PBEsol+DMFT gives the (101) surface plane of tetragonal CsRu$_{2}$As$_{2}$ (No. 139) (3.9 Å thin film) an electronic heat capacity coefficient γ of 29.950 mJ/(mol K²).

r2SCAN predicts that tetragonal CaLa$_{2}$SiN (No. 123) has an energy above hull of 45 meV/atom, a cohesive energy of 4.83 eV/atom, a states at Fermi level of 0.43 per eV per atom, an unenhanced Sommerfeld coefficient of 5.05 mJ/(mol K²) and a density of 4.95 g/cm³.

r2SCAN predicts that rhombohedral Mg$_{2}$AgAl$_{3}$ (No. 166) has an energy above hull of 40 meV/atom, a cohesive energy of 2.89 eV/atom, a states at Fermi level of 0.38 per eV per atom, an unenhanced Sommerfeld coefficient of 5.34 mJ/(mol K²) and a density of 3.61 g/cm³.

PBEsol+DMFT predicts that RuIr3 (Pm-3m) has an electronic heat capacity coefficient γ of 9.120 mJ/(mol K²).

PBEsol+DMFT predicts that hexagonal Ti$_{2}$Se (No. 194) ((0001) plane strained biaxially by -3.6%) has an electronic heat capacity coefficient γ of 4.533 mJ/(mol K²).

r2SCAN+rVV10, quasi-harmonic to first order, at constant pressure, with the electrons' part, if any predicts that TaBSe (R-3m) has a heat capacity at constant pressure at 300 K by r2SCAN of 61.2 J/(mol K).

r2SCAN predicts that BaPt3Ga5 (Cmcm) has an energy above hull of 26 meV/atom, a cohesive energy of 4.43 eV/atom, a states at Fermi level of 0.37 per eV per atom, an unenhanced Sommerfeld coefficient of 7.92 mJ/(mol K²), a density of 10.15 g/cm³ and a formation energy with spin-orbit coupling of -0.717 eV/atom.

r2SCAN+rVV10 predicts that rhombohedral ZnPt$_{3}$O$_{8}$ (No. 166) has an energy above hull of 160 meV/atom, a cohesive energy of 4.21 eV/atom, a states at Fermi level of 0.26 per eV per atom, an unenhanced Sommerfeld coefficient of 7.4 mJ/(mol K²), a density of 9.30 g/cm³ and a formation energy with spin-orbit coupling of -0.661 eV/atom.

r2SCAN predicts that LaRhCuGe2 (I-4m2) has an energy above hull of 76 meV/atom, a cohesive energy of 4.91 eV/atom, a states at Fermi level of 0.67 per eV per atom, an unenhanced Sommerfeld coefficient of 7.90 mJ/(mol K²) and a density of 8.07 g/cm³.

r2SCAN+rVV10 gives defect chalcopyrite cadmium gallium selenide (CdGa2Se4) a vibrational entropy (50 K) of 39.2 J/(mol K), a vibrational entropy (100 K) of 101.5 J/(mol K), a vibrational entropy (200 K) of 197.4 J/(mol K), a vibrational entropy (298 K) of 261.8 J/(mol K), a vibrational entropy (600 K) of 380.1 J/(mol K) and a vibrational entropy (1000 K) of 468.3 J/(mol K).

PBEsol+DMFT predicts that tetragonal RuPt (No. 123) (shear strain of +6.75% between the [100] and [001] directions) has an electronic heat capacity coefficient γ of 7.990 mJ/(mol K²).

r2SCAN gives HoHg (Pm-3m) (remark: 4f levels left out) an energy above hull of 0.0 meV/atom, a states at Fermi level of 0.65 per eV per atom, an unenhanced Sommerfeld coefficient of 3.08 mJ/(mol K²), a density of 12.26 g/cm³ and a formation energy with spin-orbit coupling of -0.616 eV/atom.

PBEsol+DMFT gives TiAu2 (I4/mmm) (+2.4% biaxial strain in the (100) plane) an electronic heat capacity coefficient γ of 10.323 mJ/(mol K²).

PBEsol+DMFT gives cubic TaRuCoMg (No. 216) an electronic heat capacity coefficient γ of 1.744 mJ/(mol K²).

r2SCAN gives Ca4Pt2Au (R-3m) an energy above hull of 40 meV/atom, a cohesive energy of 4.16 eV/atom, a states at Fermi level of 0.39 per eV per atom, an unenhanced Sommerfeld coefficient of 6.37 mJ/(mol K²), a density of 7.22 g/cm³ and a formation energy with spin-orbit coupling of -0.823 eV/atom.

r2SCAN gives Pt5ZnAs (P4/mmm) an isochoric heat capacity (50 K) of 75.6 J/(mol K), an isochoric heat capacity (100 K) of 132.3 J/(mol K), an isochoric heat capacity (200 K) of 161.7 J/(mol K), an isochoric heat capacity (298 K) of 168.7 J/(mol K), an isochoric heat capacity (600 K) of 172.9 J/(mol K) and an isochoric heat capacity (1000 K) of 174.3 J/(mol K).

r2SCAN+rVV10 gives K3Pu3VS8 (R-3m) an energy above hull of 43 meV/atom, a cohesive energy of 4.66 eV/atom, a states at Fermi level of 0.49 per eV per atom, an unenhanced Sommerfeld coefficient of 17.4 mJ/(mol K²), a density of 4.80 g/cm³ and a formation energy with spin-orbit coupling of -1.759 eV/atom.

r2SCAN+rVV10 predicts that rhombohedral HgCd$_{4}$Te$_{5}$ (No. 160) has an isochoric heat capacity (50 K) of 137 J/(mol K), an isochoric heat capacity (100 K) of 206 J/(mol K), an isochoric heat capacity (200 K) of 237 J/(mol K), an isochoric heat capacity (298 K) of 244 J/(mol K), an isochoric heat capacity (600 K) of 248 J/(mol K) and an isochoric heat capacity (1000 K) of 249 J/(mol K).

r2SCAN+rVV10 predicts that tetragonal lead diselenide (PbSe2) (No. 140) has an energy above hull of 30 meV/atom, a cohesive energy of 3.25 eV/atom, a states at Fermi level of 0.012 per eV per atom, an unenhanced Sommerfeld coefficient of 0.09 mJ/(mol K²), a density of 7.56 g/cm³ and a formation energy with spin-orbit coupling of -0.344 eV/atom.

r2SCAN predicts that tetragonal Pd$_{4}$Au$_{3}$Al (No. 139) has an energy above hull of 8 meV/atom, a cohesive energy of 4.15 eV/atom, a states at Fermi level of 0.18 per eV per atom, an unenhanced Sommerfeld coefficient of 3.44 mJ/(mol K²), a density of 13.81 g/cm³ and a formation energy with spin-orbit coupling of -0.377 eV/atom.

r2SCAN gives ErNbO4 (C2/c) a vibrational entropy (50 K) of 7.2 J/(mol K), a vibrational entropy (100 K) of 29.4 J/(mol K), a vibrational entropy (200 K) of 77.4 J/(mol K), a vibrational entropy (298 K) of 118.2 J/(mol K), a vibrational entropy (600 K) of 207.0 J/(mol K) and a vibrational entropy (1000 K) of 279.6 J/(mol K).

r2SCAN gives Au5GeBi2 (Cm) an energy above hull of 64 meV/atom, a cohesive energy of 3.14 eV/atom, a states at Fermi level of 0.31 per eV per atom, an unenhanced Sommerfeld coefficient of 5.92 mJ/(mol K²), a density of 14.36 g/cm³ and a formation energy with spin-orbit coupling of 0.088 eV/atom.

PBEsol+DMFT predicts that a film with its surfaces parallel to the (0001) planes of Cr$_{3}$N$_{2}$ (~7 Å thick, outermost N replaced by P) has an electronic heat capacity coefficient γ of 21.515 mJ/(mol K²).

r2SCAN gives rhombohedral ScInTe$_{2}$ (No. 166) a lowest optical phonon at the zone centre (negative if imaginary) of 48.44 cm⁻¹, a mean linear thermal expansion coefficient at 300 K of 24.06 10⁻⁶/K, a thermal expansion coefficient across the c axis at 300 K of 14.11 10⁻⁶/K, a thermal expansion coefficient along the c axis at 300 K of 43.97 10⁻⁶/K, a mean Grüneisen parameter at 300 K of 1.877 and a heat capacity at constant pressure at 300 K of 101.52 J/(mol K).

r2SCAN gives HfMoAl (Amm2) an energy above hull of 11 meV/atom, a cohesive energy of 5.55 eV/atom, a states at Fermi level of 0.77 per eV per atom, an unenhanced Sommerfeld coefficient of 5.46 mJ/(mol K²), a density of 9.53 g/cm³ and a formation energy with spin-orbit coupling of -0.355 eV/atom.

r2SCAN predicts that tetragonal TiPtCuAu (No. 119) has an energy above hull of 82 meV/atom, a cohesive energy of 4.93 eV/atom, a states at Fermi level of 0.40 per eV per atom, an unenhanced Sommerfeld coefficient of 3.76 mJ/(mol K²), a density of 14.14 g/cm³ and a formation energy with spin-orbit coupling of -0.526 eV/atom.

r2SCAN predicts that tetragonal Ga$_{4}$C$_{2}$SSe (No. 82) has a lowest optical phonon at the zone centre (negative if imaginary) of 110.3 cm⁻¹, a mean linear thermal expansion coefficient at 300 K of 5.936 10⁻⁶/K, a mean Grüneisen parameter at 300 K of 0.958, a heat capacity at constant pressure at 300 K of 162.72 J/(mol K) and an entropy at 298.15 K of 187.68 J/(mol K).

PET-OMat, harmonic, at constant volume, on a structure that the potential relaxed and DFT didn't predicts that rhombohedral Cr$_{2}$SiOSe$_{4}$ (No. 160) has a harmonic heat capacity at 298 K by a learned potential of 173.6 J/(mol K).

r2SCAN gives β1-NdMg$_{3}$ an energy above hull of 0.0 meV/atom, a states at Fermi level of 0.45 per eV per atom, an unenhanced Sommerfeld coefficient of 4.28 mJ/(mol K²) and a density of 3.56 g/cm³.

r2SCAN gives tetragonal Mg$_{2}$PdPt (No. 139) an energy above hull of 0.0 meV/atom, a cohesive energy of 4.13 eV/atom, a states at Fermi level of 0.23 per eV per atom, an unenhanced Sommerfeld coefficient of 2.12 mJ/(mol K²), a density of 9.35 g/cm³ and a formation energy with spin-orbit coupling of -0.805 eV/atom.

r2SCAN gives trigonal ytterbium oxyselenide (Yb2O2Se) (No. 164) an energy above hull of 0.0 meV/atom, a cohesive energy of 5.44 eV/atom, a states at Fermi level of 0.94 per eV per atom, an unenhanced Sommerfeld coefficient of 11.05 mJ/(mol K²), a density of 9.13 g/cm³ and a formation energy with spin-orbit coupling of -3.037 eV/atom.

r2SCAN gives hexagonal La$_{3}$Mg$_{3}$PdAu$_{2}$ (No. 189) an energy above hull of 6 meV/atom, a cohesive energy of 3.78 eV/atom, a states at Fermi level of 0.81 per eV per atom, an unenhanced Sommerfeld coefficient of 17.28 mJ/(mol K²), a density of 7.30 g/cm³ and a formation energy with spin-orbit coupling of -0.702 eV/atom.